First-principles data

When Bi$_4$GeSe$_7$ (space group P$\bar{3}$m1, trigonal) is calculated with r2SCAN+rVV10, the avg. Bader charge (Bi) is 1.09 e, the avg. Bader charge (Ge) is 0.75 e and the avg. Bader charge (Se) is -0.73 e.
We ran r2SCAN on AlZnPS (space group R3m, rhombohedral) and found that its Fröhlich effective mass for holes is 0.65 m_0 and its electron Fröhlich mass is 0.39 m_0.